Calculated properties

Ga3InP4 (space group P3m1) by r2SCAN => unit cell volume 172.7 Å³, number of formula units Z 1
Ni2CoO3 (space group P-3m1) by PBEsol => unit cell volume 52.70 Å³, number of atoms in the cell 6
CoSrO6Cl (space group P312) by HSE06 => unit cell volume 103.3 Å³, number of atoms in the cell 9
InAlN2 (space group Pmc21) by r2SCAN => unit cell volume 102.2 Å³, number of formula units Z 2
Zn5Ir6Si (space group Immm) by r2SCAN => unit cell volume 321.1 Å³, number of formula units Z 2
BaCu2SnS4 (space group I222) by PBEsol => unit cell volume 370.4 Å³, number of atoms in the cell 16, volume per atom 23.15 Å³
GaLiS2 (space group Pna2_1) by r2SCAN => unit cell volume 321.0 Å³, number of atoms in the cell 16
IrTl2NaCl6 (space group Fm-3m) by r2SCAN+rVV10 => unit cell volume (Z = 4) 988.8 Å³
ZnNi4Zr (space group F-43m) by r2SCAN => unit cell volume (24 atoms) 302.4 Å³, volume per atom 12.60 Å³
Na2O (space group Fm-3m) by PET-OMATPES (a learned potential that was trained on r2SCAN), at its own relaxed structure and not DFT's => unit cell volume (Z = 4) 164.6 Å³
ZrHfP2I2 (space group Pm) by r2SCAN+D3(BJ)-ATM => unit cell volume (6 atoms) 167.4 Å³
ZrAu2Ga (space group Fm-3m) by r2SCAN => unit cell volume (16 atoms) 290.1 Å³
BeCaNH (space group P3m1) by PBEsol+D3(BJ) => unit cell volume (Z = 1) 38.63 Å³
Zn3Be3TeSe5 (space group Cm) by MACE-MPA-0 (machine-learned potential) => unit cell volume 516.6 Å³, number of atoms in the cell 24, volume per atom 21.53 Å³
HgBe2SSe2 (space group Cmc2_1) by HSE06 => unit cell volume 463.8 Å³, number of formula units Z 4, volume per atom 19.33 Å³
Ga2SSe2 (space group Immm) by PBEsol => unit cell volume (Z = 2) 203.5 Å³